| Formula | Symmetry | Case | Functional | Remark | Result |
|---|---|---|---|---|---|
| Ca₄YAg₅ | P4/mmm, No. 123 | - | r2SCAN | - | electronic DOS at the Fermi energy 0.79 per eV per atom |
| BiCoVO₅ | P1̄, No. 2 | - | HSE06 | - | computed smallest valence-to-conduction band separation at the same k-point 3.55 eV; computed E_gap with SO coupling 3.40 eV |
| Ca9CdO10 | C2/m | interstitial H | DD-RSH-CAM | - | charge-state transition level (+/-) referenced to the VBM 4.81 eV; charge-state transition level (+/-) under the CBM 1.69 eV |
| Mn₃P | I4̄, No. 82 | - | r2SCAN | - | magnetization M 0.00 μB/atom |
| BaMg₂Bi₂ (0001) on BaSnO₃ (110), fit 2 | - | - | r2SCAN+rVV10 with HSE06 band edges | - | ΔE_v (film relative to the substrate) 3.16 eV; ΔE_c (film relative to the substrate) 1.15 eV |
| Sr₃PbSe₄ | P4/mmm, No. 123 | - | SevenNet-0 (machine-learned potential) | - | C44 14.18 GPa; ν_H 0.285; longitudinal wave velocity of the polycrystalline aggregate 3.611 km s⁻¹; transverse elastic wave velocity in the polycrystal 1.979 km s⁻¹; elastic-constant Debye temperature T_D 209.0 K |
| Y₃FeO₆ | Cmc2₁, No. 36 | - | r2SCAN+U | - | bandgap pressure coefficient α_P -7.2 meV/GPa; computed volume deformation potential of the band gap a_V 1.07 eV; computed derivative of the smallest direct gap with respect to ln V 0.71 eV; logarithmic volume derivative of the magnetic moment 0.01; K 147 GPa |
| Ta4SnC2P | P-6m2 | - | WC | - | DOS within ~0.2 eV of E_F 0.389 states/eV per atom |
| Pt8Si2B | C2/m | (11-3) surface | r2SCAN | - | specific surface energy 1.74 J m-2 |
| ZnSnP2 | P-4m2 | +1.6% biaxial strain in the (001) plane, other dimensions held | PBEsol | - | strain energy E_s 5.504 meV/atom; mean biaxial stress (tension positive) 2.494 GPa |
| I4/mcm KN3(001) on Pm-3m BaSnO3(100) | - | - | r2SCAN+rVV10 | - | ideal work of separation 0.769 J m-2; shortest distance across the interface 2.35 angstrom; interface dipole 1.91 eV |
| Zn₂SnO₄ (001) [spinel (100)] on SrTiO₃ (100) | - | - | r2SCAN+rVV10 with HSE06 band edges | - | ΔE_v (film relative to the substrate) 0.381 eV; ΔE_c (film relative to the substrate) -0.138 eV |
| V8O15 | P-1 | - | r2SCAN | - | shear modulus 96 GPa; Young's modulus (Y) 249 GPa |
| LuCu₂O₄ | I4₁/a, No. 88 | - | r2SCAN | - | formation energy -1.89 eV atom⁻¹ |
| TaTi₂ | Fd3̄m, No. 227 | - | HSE06 | - | computed band-gap energy 0.00 eV |
| BaCuZn2 | Cmcm | - | PBEsol | - | formation energy -0.15 eV atom⁻¹ |
| Sc₄InAl₃N₈ | R3m, No. 160 | - | r2SCAN | - | mean atomic volume 10.4 Å^3/atom |
| CsRbAg₂ZrTe₄ | P2, No. 3 | neutral Ag on the Zr site, 36-atom simulation cell | LDA | doubtful | total magnetization of the cell 0.003 μB; largest on-site spin moment 0.001 μB |
| BaCo₂Ge₂ | I4/mmm, No. 139 | - | r2SCAN | - | crystallographic density D_x 6.59 g/cm^3; energy relative to competing phases 53 meV/atom; cohesive energy of the solid 4.18 eV atom⁻¹; DOS at E_F 0.29 per eV per atom |
| SrCaSc₄O₈ | F4̄3m, No. 216 | - | PET-OMat-S (machine-learned potential) | - | min. optical phonon freq. at Γ (imag. as negative) 131.1 cm⁻¹ |
| CaSnS3 | R-3 | - | r2SCAN | - | ε_s 13.4 |
| ReAl12 | Im-3 | - | r2SCAN | - | mean atomic volume 16.1 Å^3/atom |
| ZrAu₃Zn₆ | P2₁/m, No. 11 | - | r2SCAN | - | electronic DOS at the Fermi energy 0.33 per eV per atom |
| GaAlF₆ | R3̄, No. 148 | S substituting for F | HSE06 | further charges may be stable | charge-state transition level (3+/+) referenced to the VBM 2.96 eV; charge-state transition level (3+/+) under the CBM 5.97 eV; charge-state transition level (+/0) referenced to the VBM 3.96 eV; charge-state transition level (+/0) under the CBM 4.97 eV; charge-state transition level (0/-) referenced to the VBM 5.99 eV; charge-state transition level (0/-) under the CBM 2.93 eV |